Formula, Symmetry, Functional, Pressure coefficient of the band gap dE_g/dP [meV/GPa], Theoretical volume deformation potential of the band gap aV [eV], Theoretical direct-gap volume deformation potential aV [eV], Bulk modulus B [GPa]
O₁₁P₂SrTa₂, R3̄m, r²SCAN, 11.8, -1.05, -1.05, 88.9
AgBa₂N, R3m, r²SCAN+rVV10, 10.9, -0.37, 1.63, 34.3